First-principles data

Within the learned potential PET-MAD, at its own relaxed structure and not DFT's, Au1 Rb1 Te3 Zr1 (space group P2_1/m) is found to have a volume after relaxation with a machine-learning potential only of 32.70 Å³ per atom, a formation energy E_f from a purely MLIP-based relaxation of -0.965 eV/atom and a distance to the convex hull for the structure optimised solely with a machine-learnt potential of -21 meV per atom.
Bi1 Cs6 F2 Hg1 (space group Fm-3m) was studied in the learned potential PET-MAD, at its own relaxed structure and not DFT's, where its volume after relaxation with a machine-learning potential only equals 41.89 Å³ per atom, its formation energy E_f from a purely MLIP-based relaxation equals -1.373 eV/atom and its distance to the convex hull for the structure optimised solely with a machine-learnt potential equals 27 meV per atom.
CsCuPtBr6 (space group P1) was studied in the learned potential PET-MAD, at its own relaxed structure and not DFT's, where its volume after relaxation with a machine-learning potential only equals 31.68 Å³ per atom, its formation energy E_f from a purely MLIP-based relaxation equals -0.767 eV/atom and its distance to the convex hull for the structure optimised solely with a machine-learnt potential equals 46 meV per atom.
Ca2CuFeO4 (space group P21/c) was studied in a learned potential, which relaxed it where DFT didn't, where its volume after relaxation with a machine-learning potential only equals 13.66 Å³ per atom, its formation energy E_f from a purely MLIP-based relaxation equals -2.206 eV/atom and its distance to the convex hull for the structure optimised solely with a machine-learnt potential equals 117 meV per atom.
H9 La1 Re1 (space group P-6m2) was studied in a learned potential, which relaxed it where DFT didn't, where its volume after relaxation with a machine-learning potential only equals 7.89 Å³ per atom, its formation energy E_f from a purely MLIP-based relaxation equals -0.184 eV/atom and its distance to the convex hull for the structure optimised solely with a machine-learnt potential equals 55 meV per atom.
GdScTa2B6 (space group P21/m) was studied in the learned potential PET-OMATPES, at its own relaxed structure and not DFT's, where its volume after relaxation with a machine-learning potential only equals 11.11 Å³ per atom, its formation energy E_f from a purely MLIP-based relaxation equals -0.713 eV/atom and its distance to the convex hull for the structure optimised solely with a machine-learnt potential equals 68 meV per atom.